Calculated properties

We ran r2SCAN meta-GGA on trigonal Fe1 O6 Pt2 (space group No. 162) (at 300 K) (remark: metallic, and in good metals electrons carry most of the heat; the lattice part leaves out scattering by electrons, so may be too high) and found that its κ$_{lat}$ is 9.7 W/(m·K), its lattice thermal conductivity κ$_{pure}$ of isotopically pure material is 9.8 W/(m·K), its lattice thermal conductivity at a grain size of 100 nm is 7.2 W/(m·K), its phonon thermal diffusivity D$_{ph}$ is 3.4 mm²/s, its isochoric volumetric heat capacity is 2.90 MJ/(m³ K) and its heat-capacity-weighted phonon–phonon linewidth in per cent of frequency is 1.1.
We ran r2SCAN meta-GGA on rhombohedral Ag1 Cu1 F6 (space group No. 148) (at 300 K) and found that its phononic part of the thermal conductivity for heat flow along the crystallographic a axis is 7.9 W/(m·K), its phonon thermal conductivity along b is 7.9 W/(m·K) and its κ$_{lat}$ (c axis) is 12 W/(m·K).
We ran r2SCAN meta-GGA on tetragonal Al1 Cu2 Ga1 Se4 (space group No. 121) (at 300 K) and found that its phononic part of the thermal conductivity for heat flow along the crystallographic a axis is 7.5 W/(m·K), its phonon thermal conductivity along b is 7.5 W/(m·K) and its κ$_{lat}$ (c axis) is 5.9 W/(m·K).
When monoclinic potassium yttrium polyphosphate (space group No. 15) (at 600 K) is calculated with r2SCAN meta-GGA, the κ$_{lat}$ is 1.1 W/(m·K), the lattice thermal conductivity κ$_{pure}$ of isotopically pure material is 1.1 W/(m·K), the lattice thermal conductivity at a grain size of 100 nm is 1.0 W/(m·K), the phonon thermal diffusivity D$_{ph}$ is 0.39 mm²/s, the isochoric volumetric heat capacity is 2.70 MJ/(m³ K) and the heat-capacity-weighted phonon–phonon linewidth in per cent of frequency is 7.9.
When monoclinic Eu1 F1 Mo1 O4 (space group No. 14) (at 600 K) is calculated with r2SCAN meta-GGA, the κ$_{lat}$ is 1.3 W/(m·K), the lattice thermal conductivity κ$_{pure}$ of isotopically pure material is 1.3 W/(m·K), the lattice thermal conductivity at a grain size of 100 nm is 1.2 W/(m·K), the phonon thermal diffusivity D$_{ph}$ is 0.51 mm²/s, the isochoric volumetric heat capacity is 2.62 MJ/(m³ K) and the heat-capacity-weighted phonon–phonon linewidth in per cent of frequency is 7.5.
We ran r2SCAN+rVV10 on monoclinic As3 Cd2 Sb1 Sn2 (space group No. 5) (at 300 K) and found that its phononic part of the thermal conductivity for heat flow along the crystallographic a axis is 5.4 W/(m·K), its phonon thermal conductivity along b is 5.2 W/(m·K) and its κ$_{lat}$ (c axis) is 5.7 W/(m·K).
When PdPtS2 (space group Pmna) (at 600 K) is calculated with r2SCAN meta-GGA, the phononic part of the thermal conductivity for heat flow along the crystallographic a axis is 16 W/(m·K), the phonon thermal conductivity along b is 17 W/(m·K) and the κ$_{lat}$ (c axis) is 18 W/(m·K).
When ZnMnGeO4 (space group Pnma) (at 300 K) is calculated with r2SCAN+U, the κ$_{lat}$ is 3.2 W/(m·K), the lattice thermal conductivity κ$_{pure}$ of isotopically pure material is 3.3 W/(m·K), the lattice thermal conductivity at a grain size of 100 nm is 2.5 W/(m·K), the phonon thermal diffusivity D$_{ph}$ is 1.2 mm²/s, the isochoric volumetric heat capacity is 2.75 MJ/(m³ K) and the heat-capacity-weighted phonon–phonon linewidth in per cent of frequency is 4.3.
We ran r2SCAN meta-GGA on monoclinic Os1 Sb1 Se1 (space group No. 14) (at 600 K) and found that its phononic part of the thermal conductivity for heat flow along the crystallographic a axis is 10 W/(m·K), its phonon thermal conductivity along b is 9.3 W/(m·K) and its κ$_{lat}$ (c axis) is 10 W/(m·K).
When BaSr11Al4O16F4 (space group P422) (at 300 K) is calculated with r2SCAN meta-GGA, the κ$_{lat}$ is 1.6 W/(m·K), the lattice thermal conductivity κ$_{pure}$ of isotopically pure material is 1.6 W/(m·K), the lattice thermal conductivity at a grain size of 100 nm is 1.5 W/(m·K), the phonon thermal diffusivity D$_{ph}$ is 0.67 mm²/s, the isochoric volumetric heat capacity is 2.37 MJ/(m³ K) and the heat-capacity-weighted phonon–phonon linewidth in per cent of frequency is 4.9.
When γ-diindium triselenide (space group No. 169) (at 600 K) is calculated with r2SCAN+rVV10, the phononic part of the thermal conductivity for heat flow along the crystallographic a axis is 0.70 W/(m·K), the phonon thermal conductivity along b is 0.70 W/(m·K) and the κ$_{lat}$ (c axis) is 0.70 W/(m·K).
We ran r2SCAN meta-GGA on cubic barium aluminum niobate (space group No. 225) (at 600 K) and found that its κ$_{lat}$ is 4.3 W/(m·K), its lattice thermal conductivity κ$_{pure}$ of isotopically pure material is 4.3 W/(m·K), its lattice thermal conductivity at a grain size of 100 nm is 3.3 W/(m·K), its phonon thermal diffusivity D$_{ph}$ is 1.4 mm²/s, its isochoric volumetric heat capacity is 3.06 MJ/(m³ K) and its heat-capacity-weighted phonon–phonon linewidth in per cent of frequency is 4.6.
When orthorhombic Ag1 In1 Sb1 Se4 (space group No. 74) (at 300 K) is calculated with r2SCAN+rVV10 (remark: metallic, and in good metals electrons carry most of the heat; the lattice part leaves out scattering by electrons, so may be too high), the κ$_{lat}$ is 0.94 W/(m·K), the lattice thermal conductivity κ$_{pure}$ of isotopically pure material is 0.94 W/(m·K), the lattice thermal conductivity at a grain size of 100 nm is 0.73 W/(m·K), the phonon thermal diffusivity D$_{ph}$ is 0.62 mm²/s, the isochoric volumetric heat capacity is 1.53 MJ/(m³ K) and the heat-capacity-weighted phonon–phonon linewidth in per cent of frequency is 5.6.
When tetragonal Cr1 O6 Pd1 Sb1 (space group No. 102) (at 600 K) is calculated with r2SCAN+U, the phononic part of the thermal conductivity for heat flow along the crystallographic a axis is 10 W/(m·K), the phonon thermal conductivity along b is 10 W/(m·K) and the κ$_{lat}$ (c axis) is 15 W/(m·K).
When rhombohedral Mg1 O3 Pt1 (space group No. 161) (at 300 K) is calculated with r2SCAN meta-GGA, the phononic part of the thermal conductivity for heat flow along the crystallographic a axis is 37 W/(m·K), the phonon thermal conductivity along b is 37 W/(m·K) and the κ$_{lat}$ (c axis) is 46 W/(m·K).
When μ-Nb$_6$Co$_7$ (space group No. 166) (at 600 K) is calculated with r2SCAN meta-GGA (remark: metallic, and in good metals electrons carry most of the heat; the lattice part leaves out scattering by electrons, so may be too high), the phononic part of the thermal conductivity for heat flow along the crystallographic a axis is 5.6 W/(m·K), the phonon thermal conductivity along b is 5.6 W/(m·K) and the κ$_{lat}$ (c axis) is 4.5 W/(m·K).
When 8H perovskite NaBa$_4$Ru$_3$O$_{12}$ (at 300 K) is calculated with r2SCAN meta-GGA, the κ$_{lat}$ is 1.9 W/(m·K), the lattice thermal conductivity κ$_{pure}$ of isotopically pure material is 1.9 W/(m·K), the lattice thermal conductivity at a grain size of 100 nm is 1.5 W/(m·K), the phonon thermal diffusivity D$_{ph}$ is 0.80 mm²/s, the isochoric volumetric heat capacity is 2.39 MJ/(m³ K) and the heat-capacity-weighted phonon–phonon linewidth in per cent of frequency is 2.4.
When monoclinic Ga1 Ge1 N1 Sr2 (space group No. 11) (at 300 K) is calculated with r2SCAN meta-GGA, the κ$_{lat}$ is 3.9 W/(m·K), the lattice thermal conductivity κ$_{pure}$ of isotopically pure material is 3.9 W/(m·K), the lattice thermal conductivity at a grain size of 100 nm is 2.7 W/(m·K), the phonon thermal diffusivity D$_{ph}$ is 2.4 mm²/s, the isochoric volumetric heat capacity is 1.63 MJ/(m³ K) and the heat-capacity-weighted phonon–phonon linewidth in per cent of frequency is 1.8.
We ran r2SCAN meta-GGA on orthorhombic S3 Sn1 Sr1 (space group No. 62) (at 300 K) and found that its κ$_{lat}$ is 2.3 W/(m·K), its lattice thermal conductivity κ$_{pure}$ of isotopically pure material is 2.3 W/(m·K), its lattice thermal conductivity at a grain size of 100 nm is 1.7 W/(m·K), its phonon thermal diffusivity D$_{ph}$ is 1.4 mm²/s, its isochoric volumetric heat capacity is 1.67 MJ/(m³ K) and its heat-capacity-weighted phonon–phonon linewidth in per cent of frequency is 2.4.
We ran r2SCAN meta-GGA on Gd4Al4O11 (space group Pm) (at 300 K) and found that its κ$_{lat}$ is 7.2 W/(m·K), its lattice thermal conductivity κ$_{pure}$ of isotopically pure material is 7.3 W/(m·K), its lattice thermal conductivity at a grain size of 100 nm is 4.3 W/(m·K), its phonon thermal diffusivity D$_{ph}$ is 2.5 mm²/s, its isochoric volumetric heat capacity is 2.86 MJ/(m³ K) and its heat-capacity-weighted phonon–phonon linewidth in per cent of frequency is 2.0.
When orthorhombic Pr$_2$SiO$_4$Te (at 600 K) is calculated with r2SCAN meta-GGA, the κ$_{lat}$ is 1.5 W/(m·K), the lattice thermal conductivity κ$_{pure}$ of isotopically pure material is 1.5 W/(m·K), the lattice thermal conductivity at a grain size of 100 nm is 1.3 W/(m·K), the phonon thermal diffusivity D$_{ph}$ is 0.65 mm²/s, the isochoric volumetric heat capacity is 2.32 MJ/(m³ K) and the heat-capacity-weighted phonon–phonon linewidth in per cent of frequency is 3.4.
When Ba4Sb2O (space group I4mm) (at 300 K) is calculated with r2SCAN+rVV10, the κ$_{lat}$ is 1.3 W/(m·K), the lattice thermal conductivity κ$_{pure}$ of isotopically pure material is 1.3 W/(m·K), the lattice thermal conductivity at a grain size of 100 nm is 0.96 W/(m·K), the phonon thermal diffusivity D$_{ph}$ is 1.2 mm²/s, the isochoric volumetric heat capacity is 1.12 MJ/(m³ K) and the heat-capacity-weighted phonon–phonon linewidth in per cent of frequency is 3.6.
When hexagonal Cu1 Ge1 Ho3 S7 (space group No. 173) (at 300 K) is calculated with r2SCAN meta-GGA, the phononic part of the thermal conductivity for heat flow along the crystallographic a axis is 1.8 W/(m·K), the phonon thermal conductivity along b is 1.8 W/(m·K) and the κ$_{lat}$ (c axis) is 2.1 W/(m·K).
When trigonal Eu1 Ga2 O8 Si2 (space group No. 147) (at 300 K) is calculated with r2SCAN meta-GGA, the phononic part of the thermal conductivity for heat flow along the crystallographic a axis is 2.8 W/(m·K), the phonon thermal conductivity along b is 2.8 W/(m·K) and the κ$_{lat}$ (c axis) is 2.4 W/(m·K).